First-principles data

| crystal | symmetry | case | method | result | experimental value |
|---|---|---|---|---|---|
| WV2S4Se2 | P3m1 | - | r2SCAN+D3(BJ) | unit cell dimension a 3.217 angstrom; length of lattice vector c 19.10 angstrom; mass density 5.548 g/cc; average nearest-neighbor distance ⟨dNN⟩ 2.416 angstrom | - |
| Fr2KLuCl6 | Fm-3m | - | r2SCAN+rVV10 | Cl 3p-band center vs. VBM (occupied states) -0.89 eV | - |
| Cs2Ni3InF12 | R-3m | - | HSE06 | max. abs. magnetic moment per Ni atom (within atomic spheres) 1.53 Bohr magnetons | - |
| alpha-quartz silica | - | N atom occupying an O lattice site | PBE0 | (1+/0) thermodynamic transition level above the valence band edge 1.71 eV; acceptor ionization energy (0/1−) 4.14 eV | - |
| Cr6GaAs | R-3 | - | r²SCAN | unsigned quadrupole coupling constant (QCC) of Ga 20.8 MHz; highest Ga NQR frequency 10.4 MHz; EFG tensor eigenvalue Vzz for As 5.73 ×10²¹ V/m²; (Vxx − Vyy)/Vzz at the As site 0.00; unsigned quadrupole coupling constant (QCC) of As 43.1 MHz; highest As NQR frequency 21.6 MHz | - |
| Mg2Hg | Pnma | - | PBEsol | calculated E_gap 0.00 eV | Mg2Hg (phase not stated): band gap = 0 eV (a metal, no gap) |
| CaLaGaSn | Amm2 | - | r²SCAN | transverse sound velocity vt of the polycrystalline aggregate 2.452 km s⁻¹; θD from elastic constants 262.4 K | - |
| CaScIn2 | P4/mmm | - | r²SCAN | N(EF) 0.29 per eV per atom | - |
| Y8C3OS3 | R-3m | - | r²SCAN | plasma frequency 2.87 eV; √⟨v_F²⟩ 4.33 ×10⁵ m/s; bulk resistivity × electron mean free path 28.4 ×10⁻¹⁶ Ω m²; minimum plasma frequency 2.57 eV; maximum Drude plasma frequency 3.01 eV; ρλ product along the best axis 25.8 ×10⁻¹⁶ Ω m² | - |
| CdTe2O5 | C2/c | - | PBEsol | volume 15.8 Å3/atom | - |
| CaHfBi | P4/nmm | - | r2SCAN+rVV10 | interband imaginary permittivity ε″ at 3 eV 15; interband imaginary permittivity ε″ at 5 eV 7.8 | - |
| BaAg2ZrF8 | P2/m | - | r²SCAN | shortest Zr–F distance 2.02 angstrom; shortest Ag–F distance 2.39 angstrom; shortest Ba–F distance 2.59 angstrom | - |
| Rb3LuBr6 | R-3 | - | HISS | bulk modulus 12 GPa | - |
| Ti3HfCN3 | P4/mmm | - | PBEsol | volume 10.1 Å3/atom | - |
| SiPN3 | P21 | - | r²SCAN | formation energy per atom -0.81 eV atom⁻¹ | - |
| Cu3SbTe4 | I-42m | - | r2SCAN+rVV10 | interband imaginary permittivity ε″ at 0.5 eV 25; interband imaginary permittivity ε″ at 0.75 eV 17; interband imaginary permittivity ε″ at 1 eV 9.1; interband imaginary permittivity ε″ at 1.25 eV 6.4; interband imaginary permittivity ε″ at 1.5 eV 6.9; interband imaginary permittivity ε″ at 2 eV 13 | - |
| Zn2Ga2Sn2Bi5Sb | C2 | - | r²SCAN | electronic DOS in a window of about ±0.4 eV centered on the Fermi energy 0.139 states/eV per atom; frequency of the highest optical mode at Γ in the computed cell 191.5 1/cm; excess enthalpy over a mechanical mixture of Imm2 ZnGaSnSb3 and Imm2 ZnGaSnBi3 -2.132 meV atom⁻¹ | - |
| DyCdGa | P-62m | - | r²SCAN | reflectivity for light of wavelength 450 nm 57 %; reflectivity for light of wavelength 550 nm 54 %; reflectivity for light of wavelength 633 nm 54 %; reflectivity for light of wavelength 650 nm 54 % | - |
| La4GaBiN | Cmcm | - | r2SCAN+rVV10 | n(Ga 4p) per atom summed over filled states 2.3; Ga 4p-band center vs. EF (occupied states) -1.20 eV; n(Bi 6s) per atom summed over filled states 1.6; Bi 6s-band center vs. EF (occupied states) -11.11 eV; n(Bi 6p) per atom summed over filled states 3.7; Bi 6p-band center vs. EF (occupied states) -2.67 eV | - |
| SnWMoS6 | Cm | - | MACE-MPA-0+D3(BJ) (machine-learned potential) | formation energy per atom -0.63 eV atom⁻¹ | - |
| MnZnGa | P63/mmc | (10-12) surface | r²SCAN | surface formation energy 0.96 J m-2 | - |
| GaAl2P2Sb | I-4m2 | - | PBEsol | Hill shear modulus 39.23 GPa; VRH Young's modulus 99.65 GPa; C11 133.5 GPa; C12 29.06 GPa; C13 53.67 GPa | - |
| K3Np2ZrS6 | C2/m | - | r2SCAN+rVV10 | Np 6d PDOS at EF (states/eV/Np atom) 0.31; Np 5f PDOS at EF (states/eV/Np atom) 0.36; Zr 4d PDOS at EF (states/eV/Zr atom) 1.61; S 3p PDOS at EF (states/eV/S atom) 0.060 | - |
| Sr2Pd3Zn | P63/mmc | - | r²SCAN | interband imaginary permittivity ε″ at 3 eV 11; interband imaginary permittivity ε″ at 5 eV 4.4 | - |
| Li2Ba2CeS5 | C2/m | - | r2SCAN + SOC | spin-splitting energy ΔE (VB) 0.00 meV; valence-band spin-splitting constant 0.00 eV Å; spin splitting of the conduction band 0.00 meV; spin-splitting coefficient αCB 0.00 eV Å | - |
| Zr2Pt2InSb | I-42d | - | HSE06 + SOC | a-axis electrical conductivity per relaxation time σ/τ of the undoped material at 600 K 0.00012 ×10¹⁸ per Ω m s; a-axis electrical conductivity per relaxation time σ/τ of the undoped material at 900 K 0.0095 ×10¹⁸ per Ω m s; σc/τ (undoped, 600 K) 0.00012 ×10¹⁸ per Ω m s; σc/τ (undoped, 900 K) 0.0089 ×10¹⁸ per Ω m s | - |
| La4CoSi | P-1 | - | r²SCAN | bulk modulus 37 GPa | - |
| wurtzite zinc oxide | P63mc | Ir atom occupying a Zn lattice site | HSE06 | mean phonon energy of the q → q + 1 hole-capture transition with q = +1 42 meV; classical hole capture barrier from the configuration coordinate diagram (initial charge +1) 0.00 eV | - |
| CaZn2 | Imma | - | r²SCAN | square root of the per-axis mean-square displacement (MSD) of Ca at 298 K 0.108 angstrom; square root of the per-axis mean-square displacement (MSD) of Zn at 298 K 0.111 angstrom | - |
| zirconium diarsenide | Pnma | - | r²SCAN | ωp 1.8 eV; ⟨v_F²⟩^(1/2) 0.45 ×10⁶ m/s; logarithmic moment ωln of the Eliashberg function 19 meV; Allen–Dynes root-mean-square phonon frequency ω2 21 meV; Eliashberg function moment 2∫ω α²F(ω) dω 66 meV²; median phonon energy weighted by α²F(ω)/ω 21 meV | - |
| iron(III) selenide | C2/m | - | r²SCAN | vib. free energy (50 K) 24 meV atom⁻¹; vib. free energy (100 K) 19 meV atom⁻¹; vib. free energy (200 K) -4 meV atom⁻¹; vib. free energy (298 K) -38 meV atom⁻¹; vib. free energy (600 K) -188 meV atom⁻¹; vib. free energy (1000 K) -446 meV atom⁻¹ | - |
| germanium dioxide | C2/c | - | B3LYP, of the electrons alone, at long wavelengths | birefringence magnitude 0.014; optical index n 1.696 | GeO2 (amorphous): refractive index = 1.607 (at 589 nm); GeO2 (hexagonal, P3121): size of the birefringence = 0.04 |